In₅B₂Sb₇ (No. 119) by DFT-r2SCAN => density 5.753 g/cm³, mean distance to the nearest neighbour 2.647 Å, lattice constant a 4.323 Å, lattice constant c 44.72 Å, mean distance from the B site to its 4 nearest neighbours 2.469 Å
NdFeGe₂ (No. 2) by DFT-r2SCAN => density 7.40 g/cm³
SrAlSn (No. 156) by DFT-r2SCAN => density 4.40 g/cm³, energy above competing phases 33 meV/atom, cohesive energy 3.38 eV/atom, states at Fermi level 0.36 per eV per atom
WBi (No. 164) by r2SCAN+rVV10 => density 12.68 g/cm³, energy above competing phases 51 meV/atom, cohesive energy 5.42 eV/atom, states at Fermi level 0.27 per eV per atom
NiGaCrO₄ (No. 74) by r2SCAN+U => density 5.74 g/cm³, energy above competing phases 5 meV/atom
amorphous cobalt-iron-boron (52 at.% Co, 24 at.% Fe and 24 at.% B) by DFT-r2SCAN (remark: a learned potential made the glass) => density 7.926 g/cm³, mean coordination 12.06, mean bond length 2.399 Å, formation energy -0.001 eV/atom
MgAl (P4/mmm) by DFT-r2SCAN => density 2.27 g/cm³, energy above competing phases 23 meV/atom, cohesive energy 2.65 eV/atom, states at Fermi level 0.37 per eV per atom
Co₃Rh (No. 12) by DFT-r2SCAN => density 9.80 g/cm³, cohesive energy 4.89 eV/atom, states at Fermi level 0.72 per eV per atom
In3Ga2N5 (I-4m2) by DFT-r2SCAN => density 6.669 g/cm³, mean distance to the nearest neighbour 2.047 Å, lattice constant a 3.377 Å, lattice constant c 24.19 Å, mean distance from the N site to its 4 nearest neighbours 2.080 Å
ReMnC (No. 186) by DFT-r2SCAN => density 13.48 g/cm³, energy above competing phases 198 meV/atom, cohesive energy 6.01 eV/atom, states at Fermi level 0.32 per eV per atom
Ge4As3 (R-3m) by optB86b-vdW => density 6.01 g/cm³, energy above competing phases 96 meV/atom, states at Fermi level 0.26 per eV per atom
Li₄RhH₅ (No. 87) by DFT-r2SCAN => density 2.84 g/cm³, energy above competing phases 23 meV/atom, cohesive energy 2.80 eV/atom, states at Fermi level 0.14 per eV per atom [lab value: Li4RhH5 (orthorhombic, Cmcm): density 2.895 g/cm³ (single crystal, X-ray density from unit cell, single-crystal X-ray diffraction)]
Hg₃Cl₂ (No. 43) by r2SCAN+D4 => density 7.70 g/cm³
Al₃B₂NAs₄ (No. 160) by DFT-r2SCAN => density 4.201 g/cm³, mean distance to the nearest neighbour 2.084 Å, lattice constant a 3.567 Å, lattice constant c 44.80 Å, mean distance from the Al site to its first shell of neighbours 2.209 Å
non-crystalline In-Sn-Mg-Ga-O (cation ratio In:Sn:Mg:Ga = 71:18:6:5) by r2SCAN+rVV10 (remark: a learned potential made the glass) => density 6.689 g/cm³, Young's modulus 115.986 GPa, mean coordination of the cations 5.678, mean bond length 2.128 Å, formation energy -1.853 eV/atom
CuGaP₂Se₆ (No. 163) by HSE06+D3 => density 4.875 g/cm³, mean distance to the nearest neighbour 2.279 Å, lattice constant a 6.242 Å, lattice constant c 13.51 Å, mean distance from the Cu site to its 6 nearest neighbours 2.693 Å
Ag₃AuSn₂ (No. 164) by DFT-r2SCAN => density 10.43 g/cm³, mean distance to the nearest neighbour 2.909 Å, lattice constant a 4.788 Å, lattice constant c 6.082 Å, mean distance from the Ag site to its first shell of neighbours 3.117 Å
non-crystalline Ta-Ti-Zr-Si-O (cation ratio Ta:Ti:Zr:Si = 64:13:12:11) by r2SCAN+rVV10 (remark: a learned potential made the glass) => density 6.475 g/cm³, Young's modulus 97.482 GPa, mean coordination of the cations 5.565, mean bond length 1.952 Å, formation energy -3.114 eV/atom
AlMoF6 (Fm-3m) by r2SCAN+U => density 3.43 g/cm³
SrLaCo₂N₂ (No. 134) by DFT-r2SCAN => density 6.22 g/cm³, energy above competing phases 105 meV/atom, cohesive energy 4.83 eV/atom, states at Fermi level 0.50 per eV per atom
Cs₂PbGe (No. 73) by DFT-r2SCAN => density 5.15 g/cm³, cohesive energy 2.34 eV/atom
LaCrO₄ (No. 88), spins alternating (001) planes by DFT-r2SCAN => density 5.259 g/cm³, mean distance to the nearest neighbour 1.847 Å
La₂WO₅(O₂) (No. 143) by r2SCAN+rVV10 => density 7.31 g/cm³, energy above competing phases 55 meV/atom, cohesive energy 6.62 eV/atom
BaSrZrS4 (P21/m) by DFT-r2SCAN => density 3.565 g/cm³, mean distance to the nearest neighbour 2.585 Å, lattice constant a 7.164 Å, lattice constant b 7.014 Å, lattice constant c 8.655 Å, β of the conventional cell 107.8 °
non-crystalline Sr-Si-Al-O (cation ratio Sr:Si:Al = 39:32:29) by a learned potential => density 3.409 g/cm³, number density 68.013 atoms/nm³, mean coordination of the cations 5.161
non-crystalline GeTe₄ by r2SCAN+rVV10 (remark: a learned potential made the glass) => density 5.42 g/cm³
K₂Hf(PO₄)₂ (No. 147) by r2SCAN+rVV10 => density 3.66 g/cm³, energy above competing phases -20 meV/atom, cohesive energy 5.82 eV/atom
YAl₃N₄ (No. 29) by DFT-r2SCAN => density 4.01 g/cm³, energy above competing phases 49 meV/atom, cohesive energy 5.92 eV/atom
Ti₂Ag₅B₂ (No. 164) by DFT-r2SCAN => density 8.28 g/cm³, energy above competing phases 50 meV/atom, cohesive energy 4.36 eV/atom, states at Fermi level 0.29 per eV per atom
TiV5W3Ag (P4/nmm) by DFT-r2SCAN => density 10.86 g/cm³, energy above competing phases 27 meV/atom, cohesive energy 5.52 eV/atom, states at Fermi level 0.95 per eV per atom
Nb₂FeCo (No. 8) by DFT-r2SCAN => density 8.64 g/cm³, energy above competing phases 49 meV/atom, cohesive energy 5.62 eV/atom, states at Fermi level 0.82 per eV per atom
K4FeTe3 (Cc) by DFT-r2SCAN => density 3.13 g/cm³, energy above competing phases 33 meV/atom, cohesive energy 2.82 eV/atom